Simulation summary

When HfCo3P2 (space group P6/mmm) is calculated with r2SCAN meta-GGA (remark: doubtful), the volume of the conventional unit cell (Z = 1) is 73.51 Å³.
We ran r2SCAN+U on Zn16W7MoO32 (space group C2) and found that its volume of the conventional unit cell is 1496 Å³ and its number of formula units Z is 2.
We ran r2SCAN meta-GGA on InGa3As4 (space group P3m1) and found that its volume of the conventional unit cell is 193.2 Å³ and its number of formula units Z is 1.
We ran DFT (PBEsol) on Sr2Hg4In2BiSb (space group Cm) and found that its volume of the conventional unit cell (Z = 2) is 553.6 Å³.
When YCu2 (space group Imma) is calculated with LAK, the volume of the conventional unit cell is 224.0 Å³, the number of formula units Z is 4 and the volume per atom is 18.67 Å³.
We ran PET-OMat-S (machine-learned potential) on CuInO2 (space group P3m1) and found that its volume of the conventional unit cell (Z = 1) is 57.47 Å³.
When Zn2Ta2O7 (space group C2/c) is calculated with r2SCAN meta-GGA, the volume of the conventional unit cell is 594.0 Å³, the number of atoms in the cell is 44 and the volume per atom is 13.50 Å³.
We ran r2SCAN meta-GGA on LiGaS2 (space group P-4m2) and found that its volume of the conventional unit cell is 78.88 Å³, its number of formula units Z is 1 and its volume per atom is 19.72 Å³.